DFT results

lanthanum titanium oxide (La4Ti3O12) in R-3, #148 was studied in DFT-PBEsol, where its cell volume (hexagonal axes) equals 687.2 Å³ and its number of atoms in the cell equals 57.

Within optB88-vdW, Janus SnSSe is found to have a cell volume (3 atoms) of 76.32 Å³ and a volume per atom of 25.44 Å³.

Within rVV10, Bi3LuO4Br4 in I4mm, #107 is found to have a cell volume (24 atoms) of 511.3 Å³.

Within PET-OMAD-S (machine-learned potential), delafossite CuYO2 in R-3m, #166 is found to have a cell volume (hexagonal axes) of 180.6 Å³, a number of atoms in the cell of 12 and a volume per atom of 15.05 Å³.

Hg4Cd2STe5 in P3m1, #156 was studied in r²SCAN+SOC, where its cell volume (Z = 1) equals 402.1 Å³.

Within DFT-r2SCAN, Ru3PdGeSi3 in Pm, #6 is found to have a cell volume of 112.2 Å³, a number of atoms in the cell of 8 and a volume per atom of 14.02 Å³.

Al3P2As in Imm2, #44 was studied in GFN1-xTB (tight binding), where its cell volume (12 atoms) equals 257.1 Å³ and its volume per atom equals 21.42 Å³.

Within DFT-r2SCAN, ScCr2AlO6 in R3 is found to have a cell volume (hexagonal axes, Z = 3) of 296.0 Å³ and a volume per atom of 9.865 Å³.